DFT results

orthorhombic Pd$_3$Si (Pnma)
functional: r²SCAN+D4
unit cell volume: 229.9 Å³
number of formula units Z: 4
volume per atom: 14.37 Å³

stannite SnMnCu$_2$S$_4$
functional: HSE
unit cell volume (16 atoms): 332.8 Å³
volume per atom: 20.80 Å³

orthorhombic Al$_8$NbTa$_2$Ti (Imm2)
functional: PET-OMAD-S (machine-learned potential)
unit cell volume (24 atoms): 378.1 Å³

monoclinic Mg$_2$Ge$_2$PAs$_3$ (C2)
functional: r²SCAN
unit cell volume: 383.0 Å³
number of formula units Z: 2
volume per atom: 23.94 Å³

trigonal NbWS$_2$Te$_2$ (P3m1)
functional: PBE+D3(BJ)
unit cell volume: 127.3 Å³
number of atoms in the cell: 6

cubic TaAlSrBaO$_6$ (F$\bar{4}$3m)
functional: r²SCAN
unit cell volume (Z = 4): 490.0 Å³

BaSr2Mg (P4mm)
functional: r²SCAN
unit cell volume (Z = 1): 197.7 Å³

cubic ZnSr$_3$O$_4$ (Pm$\bar{3}$m)
functional: rigid-ion Morse (force field)
unit cell volume: 125.2 Å³
number of formula units Z: 1